First-principles data

- TlI(001)/AlP(110) interface: r2SCAN+rVV10 ideal work of separation 0.61 J m⁻², closest atomic contact across the interface 2.66 Å, dipole-induced potential shift at the interface -0.97 eV
- Al3BC3 (P63cm, no. 185), C_Al, Wyckoff position 4b at (1/3, 2/3, 0.03): r2SCAN with HSE06 band edges 0–0 transition energy for hole capture starting from charge state 0 1.70 eV, structural relaxation energy after a defect of charge 0 captures a hole 0.32 eV, ⟨ħω⟩ (h⁺ capture, initial q = 0) 90 meV, lower bound on the Huang–Rhys factor S for hole capture in charge state 0 3.5, classical barrier for nonradiative hole capture in charge state 0 1.50 eV, PL peak position for radiative hole capture by the 0 charge state 1.38 eV
- Mg6AuGa (I4/mmm, no. 139): DFT (r2SCAN) average DOS within approximately ±0.2 eV of the Fermi level 0.321 states/eV per atom
- Li5RuO4 (C2/m, no. 12): DFT (PBEsol) magnetic moment 0.3 μ_B/atom
- NiRh2Ir2 (Immm, no. 71): DFT (r2SCAN) cell volume per atom 13 Å3/atom
- Rb2ZrAs2 (Ibam, no. 72): r2SCAN+rVV10 electron effective mass along c 1.3 m0, effective mass of electrons along the crystallographic a axis 1.9 m0, effective electron mass in the b direction 2.5 m0
- Tl4BaSe7 (Pmn21, no. 31): r2SCAN+rVV10 ε(0) 23
- Na4NpO5 (I4/m, no. 87): hybrid DFT (HSE06) (remark: doubtful) calculated largest energy gap near the Fermi level 4.053 eV
- Fr3NaCl4 (Amm2): r2SCAN+rVV10 effective mass of electrons along the crystallographic a axis 0.39 m0, effective electron mass in the b direction 0.41 m0, electron effective mass along c 0.41 m0
- ordered Mg0.75Zn0.25O (Pmmm, no. 47): DD-RSH-CAM calculated min. direct gap 7.149 eV
- CsTl5Br6 (C2/m): hybrid DFT (HSE06) calculated lowest direct bandgap 3.34 eV, calculated Eg (with SOC) 3.04 eV, calculated minimum direct band gap with spin-orbit coupling 3.07 eV
- brunogeierite (iron orthogermanate): G₀W₀@HSE06 spin-conserving Eg^dir (G0W0/HSE06) 2.57 eV, CBM exchange splitting (G0W0, HSE06 starting point) 0.00 eV, HSE06+G0W0 band gap 2.55 eV, VBM spin splitting (G0W0, HSE06 starting point) 0.00 eV [experiment: optical gap = 2.3 eV (spinel, single crystal, approximate, optical absorption edge)]
- CaNi2O4 (Pbcm, no. 57): hybrid DFT (HSE06) calculated band gap Eg 1.6 eV
- Ia-3 Dy2O3(110) on R3m GeTe(11-20): r2SCAN+rVV10 with HSE06 band edges (remark: 4f levels left out) valence band step from GeTe to Dy2O3 -3.09 eV, conduction band step from GeTe to Dy2O3 1.70 eV
- Sc8PdGa2 (C2/m, no. 12): DFT (r2SCAN) formation energy relative to the convex hull 79 meV per atom, cohesive energy of the solid 4.22 eV per atom, density ρ 4.24 g/cm3
- K3Na2LiTeO6 (Cc): r2SCAN shifted to the HSE06 gap refractive index for 589 nm light polarised at an angle of 41° to the a-axis 1.68, 589 nm refractive index for polarization 45° off the c-axis 1.70, refractive index for 589 nm light polarised parallel to the b-axis 1.71
- amorphous Si–N–O (68 at.% Si, 24 at.% N and 8 at.% O, ρ = 2.502 g/cm³): r2SCAN+rVV10 (remark: a learned potential made the glass) harmonic vibrational heat capacity per unit mass at 100 K 0.248 J/(g K), harmonic vibrational heat capacity per unit mass at 150 K 0.414 J/(g K), harmonic vibrational heat capacity per unit mass at 200 K 0.546 J/(g K), harmonic vibrational heat capacity per unit mass at 250 K 0.648 J/(g K), harmonic vibrational heat capacity per unit mass at room temperature 0.726 J/(g K), harmonic vibrational heat capacity per unit mass at 400 K 0.832 J/(g K)
- ScTa4S8 (P63/mmc, no. 194): DFT (r2SCAN) (remark: metallic, and in good metals electrons carry most of the heat) B/G 1.48, speed of sound (longitudinal) 4.90 km s⁻¹, transverse wave speed cT 2.92 km s⁻¹, mean sound velocity vm 3.24 km s⁻¹, θD 360 K, amorphous limit of the lattice thermal conductivity 0.84 W/m-K
- ordered Hg0.375Zn0.625S0.75Se0.25 (P3m1, no. 156), neutral V_Zn (site 4 of 5), 48-atom cell, μi = μi(pure element): MACE-MPA-0 (machine-learned potential) energy of formation 2.7 eV
- Ce3ZnAlS7 (P63, no. 173), evaluated at temperature T = 300 K: DFT (r2SCAN) frequency at which the normalised accumulated lattice thermal conductivity for 100 nm crystallites reaches 50% 44 1/cm, frequency at which the normalised accumulated lattice thermal conductivity for 100 nm crystallites reaches 90% 116 1/cm
- CdIr on a-HfSiO4: DFT (r2SCAN) (remark: a learned potential made the glass; this method failed a lab check: effective work function on HfO₂) effective work function 4.208 eV
- ZrTa2Ru6In3 (Cmmm): DFT (r2SCAN) cell volume per atom 16 Å3/atom
- AgCuZnSiTe4 (I-4, no. 82), temperature: 300: Boltzmann equation in PET-MAD, on a structure that the potential relaxed and DFT didn't off-diagonal share of the lattice thermal conductivity at room temperature in an MLIP-based BTE calculation 1.81 %, proportion of heat-carrying phonon scattering due to 4-phonon interactions at room temperature (Peierls-Boltzmann equation, machine-learning force field) 15.0 %, phonon mean-free-path at a normalised accumulated thermal conductivity of 0.5 at room temperature (Peierls–Boltzmann equation, ML interatomic potential) 110.8 nm, BTE-calculated a-axis lattice thermal conductivity κL at room temperature using a machine learning potential (MLP) 3.99 W/m-K, phononic thermal conductivity κph parallel to the crystallographic b axis at room temperature from the BTE with a machine learning potential (MLP) 3.99 W/m-K, c-axis lattice thermal conductivity at room temperature from the Boltzmann transport equation with a machine-learned potential 3.36 W/m-K
- indium monoxide (I4/mmm, no. 139), evaluated at temperature T = 300 K: DFT (r2SCAN) frequency at which the normalised accumulated lattice thermal conductivity for 100 nm crystallites reaches 50% 73 1/cm, frequency at which the normalised accumulated lattice thermal conductivity for 100 nm crystallites reaches 90% 350 1/cm